- calciotantite (CaTa4O11), at: M: r2SCAN, harmonic, at constant volume harmonic heat capacity at 298 K by r2SCAN 299 J/(mol K)
- RuO2 in P42/mnm: PBEsol mean linear thermal expansion coefficient at 300 K 3.873 10⁻⁶/K, mean Grüneisen parameter at 300 K 1.097, heat capacity at constant pressure at 300 K 55.11 J/(mol K), entropy at 298.15 K 45.06 J/(mol K) [experiment: linear thermal expansion coefficient = 3.6 10⁻⁶/K (polycrystal, 293 K), heat capacity = 56.5 J/(mol K) (298 K)]
- NaNb3O8 in Ibam: PBEsol, harmonic ratio of the lowest phonon gap's upper edge to its lower (1 if there is no gap) by PBEsol 1, zero-point energy by PBEsol 68.2 meV per atom, vibrational entropy at 298 K by PBEsol 230 J/(mol K), harmonic heat capacity at 298 K by PBEsol 227 J/(mol K)
- RaBa2Cl6 in Immm: PET-MAD, harmonic (on a structure that the potential relaxed and DFT didn't) ratio of the lowest phonon gap's upper edge to its lower (1 if there is no gap) by a learned potential 1, zero-point energy by a learned potential 21.2 meV per atom, vibrational entropy at 298 K by a learned potential 385.2 J/(mol K), harmonic heat capacity at 298 K by a learned potential 217.8 J/(mol K)
- LuOBr in P4/nmm: PBEsol, harmonic ratio of the lowest phonon gap's upper edge to its lower (1 if there is no gap) by PBEsol 1.89, zero-point energy by PBEsol 43.1 meV per atom, vibrational entropy at 298 K by PBEsol 97.5 J/(mol K), harmonic heat capacity at 298 K by PBEsol 64.8 J/(mol K)
- KAg2As in P4/nmm: a learned potential, harmonic, at constant volume, on a structure that the potential relaxed and DFT didn't harmonic heat capacity at 298 K by a learned potential 96.8 J/(mol K)
- WMo in P4/nmm: PET-OMAD-S (machine-learned potential) entropy at 298.15 K 62.38 J/(mol K)
- NaBeF3 in P21/c, element: Be: PBEsol, harmonic ratio of the lowest phonon gap's upper edge to its lower (1 if there is no gap) by PBEsol 1.02, zero-point energy by PBEsol 64.8 meV per atom, vibrational entropy at 298 K by PBEsol 114.5 J/(mol K), harmonic heat capacity at 298 K by PBEsol 96.5 J/(mol K), mean frequency of Be's vibrations by PBEsol 688 cm⁻¹, root-mean-square displacement of Be along one axis at 298 K by PBEsol 0.116 Å
- LuScO3 in Pnma: PBEsol, quasi-harmonic to first order, at constant pressure, with the electrons' part, if any heat capacity at constant pressure at 300 K by PBEsol 100.0 J/(mol K)
- ErMgF5 in Immm: PBEsol, harmonic, at constant volume harmonic heat capacity at 298 K by PBEsol 147.7 J/(mol K)
- MnNiGeSb in P3m1: PET-OMat, harmonic (on a structure that the potential relaxed and DFT didn't) ratio of the lowest phonon gap's upper edge to its lower (1 if there is no gap) by a learned potential 1.08, zero-point energy by a learned potential 29.4 meV per atom, vibrational entropy at 298 K by a learned potential 138.0 J/(mol K), harmonic heat capacity at 298 K by a learned potential 94.4 J/(mol K)
- monoclinic CsSnCl3 in P21/c: PBEsol, harmonic ratio of the lowest phonon gap's upper edge to its lower (1 if there is no gap) by PBEsol 1.04, zero-point energy by PBEsol 18.8 meV per atom, vibrational entropy at 298 K by PBEsol 245.0 J/(mol K), harmonic heat capacity at 298 K by PBEsol 121.5 J/(mol K)
- Ni6Ga2C in Fm-3m, double counting: fixed, kelvin: 600: PBEsol+DMFT at 600 K with a fixed double counting magnetic ions' share of the states at the poorer edge of the gap by DMFT, taken as 0 if there is no gap or a wide band sets it 0.0 %, electronic heat capacity coefficient by DMFT 19.8 mJ/(mol K²)
- Ag2ReCl6 in R-3, element: Ag: PET-OMat, harmonic (on a structure that the potential relaxed and DFT didn't) ratio of the lowest phonon gap's upper edge to its lower (1 if there is no gap) by a learned potential 1.26, zero-point energy by a learned potential 25.6 meV per atom, vibrational entropy at 298 K by a learned potential 398.7 J/(mol K), harmonic heat capacity at 298 K by a learned potential 213.3 J/(mol K), mean frequency of Ag's vibrations by a learned potential 52 cm⁻¹
- Ca2SbO3(OH)3 in P63cm: a learned potential, harmonic, on a structure that the potential relaxed and DFT didn't ratio of the lowest phonon gap's upper edge to its lower (1 if there is no gap) by a learned potential 1.04, zero-point energy by a learned potential 128.2 meV per atom, vibrational entropy at 298 K by a learned potential 170 J/(mol K)
- K3NaMg4Sb4 in I4mm: PBEsol mean linear thermal expansion coefficient at 300 K 22.41 10⁻⁶/K, mean Grüneisen parameter at 300 K 1.253, heat capacity at constant pressure at 300 K 294.2 J/(mol K), entropy at 298.15 K 471.8 J/(mol K)